DFT results

CoAgCuPd [P3m1]; EAM (force field); cell volume V (12 atoms): 187.4 Å³
hexagonal Ni2Si; r²SCAN; cell volume V: 63.90 Å³; number of formula units Z: 2
PtSiS [Pbca]; r2SCAN+rVV10; cell volume V: 395.3 Å³; number of formula units Z: 8
ZrHf5C6 [C2/m]; GGA-PBE; cell volume V: 303.1 Å³; number of formula units Z: 2
intermetallic V6IrAl [Pm-3]; r²SCAN; cell volume V: 107.9 Å³; number of atoms in the cell: 8
MgTaCO [P4/nmm]; r2SCAN+rVV10; cell volume V: 83.76 Å³; number of atoms in the cell: 8
Na2ScPS4 [P2/m]; MACE-MPA-0 (machine-learned potential); cell volume V: 159.0 Å³; number of atoms in the cell: 8
LaScNi2Ga2 [P-3m1]; SCAN; cell volume V (6 atoms): 108.7 Å³; volume per atom: 18.12 Å³
IrNi [Pmmn]; GGA-PBEsol; cell volume V: 49.67 Å³; number of atoms in the cell: 4
Ta2AsP [Pc]; GGA-PBEsol; cell volume V: 130.3 Å³; number of formula units Z: 2; volume per atom: 16.29 Å³
intermetallic MnIr3 [Pmmn]; r²SCAN; cell volume V: 111.4 Å³; number of formula units Z: 2
hexagonal Fe2P; LAK; cell volume V (9 atoms): 112.0 Å³
intermetallic Rh3Pd2In6 [P4/mmm]; GGA-PBE; cell volume V: 204.9 Å³; number of atoms in the cell: 11; volume per atom: 18.63 Å³
ZrSnS4 (zirconium tin sulfide) [C2/m]; r2SCAN+rVV10; cell volume V (12 atoms): 277.9 Å³
fcc Ar; PET-OMAD-S+D3(BJ) (machine-learned potential); cell volume V: 154.4 Å³; number of atoms in the cell: 4; volume per atom: 38.59 Å³
intermetallic Sr5Hg2 [C2/c]; r²SCAN; cell volume V (28 atoms): 1194 Å³
intermetallic NbRuIrCo [Pmmm]; r²SCAN; cell volume V: 55.12 Å³; number of atoms in the cell: 4
Sc2InF7 (scandium indium fluoride) [Cmmm]; DFT-LDA; cell volume V: 268.8 Å³; number of atoms in the cell: 20
Ca2HfRuO6 (calcium hafnium ruthenium oxide) [C2/m]; GGA-PBEsol; cell volume V: 239.5 Å³; number of formula units Z: 2; volume per atom: 11.97 Å³
intermetallic NiAu4Cd [P4/mmm]; r2SCAN+rVV10; cell volume V (6 atoms): 98.32 Å³; volume per atom: 16.39 Å³
HfIr2Pt [C2/m]; r²SCAN; cell volume V (32 atoms): 495.0 Å³
intermetallic AlIn3 [I4/mmm]; PET-MAD-S 1.6 (machine-learned potential) (remark: doubtful: it relaxed to a cell whose proportions differ from the given one's by over 8%); cell volume V: 188.2 Å³; number of atoms in the cell: 8; volume per atom: 23.52 Å³
hexagonal close-packed Pb; GGA-PBE; cell volume V: 63.49 Å³; number of atoms in the cell: 2; volume per atom: 31.74 Å³
Cu8P4H [Pm-3m]; r²SCAN; cell volume V: 163.9 Å³; number of formula units Z: 1
ScGe2SbTe5 [P3m1]; rev-vdW-DF2; cell volume V: 262.4 Å³; number of atoms in the cell: 9; volume per atom: 29.16 Å³
intermetallic CaZrNbIr2 [I-4m2]; r²SCAN; cell volume V (10 atoms): 214.4 Å³; volume per atom: 21.44 Å³
TaNb3As2P2 [C2]; r²SCAN; cell volume V (16 atoms): 267.2 Å³
wurtzite HgTe; MACE-MPA-0+D3(BJ) (machine-learned potential); cell volume V (4 atoms): 141.4 Å³
Hf2TiZrS8 (hafnium titanium zirconium sulfide) [P2/m]; MACE-MPA-0+D3(BJ) (machine-learned potential); cell volume V: 252.5 Å³; number of formula units Z: 1
19H-SiC [P3m1]; GGA-PBE; cell volume V (Z = 19): 398.4 Å³
CeYb(PO4)2 [C2]; r2SCAN+U; cell volume V (Z = 2): 299.5 Å³; volume per atom: 12.48 Å³
Rb3NaAu2Sb2 (rubidium sodium gold antimonide) [Pm]; GGA-PBEsol; cell volume V: 269.8 Å³; number of atoms in the cell: 8